Task: estimate the r2SCAN+U result for BaZnNiF7 (No. 14).
Answer: site-resolved magnetic moment (Ni) 0.94 μ_B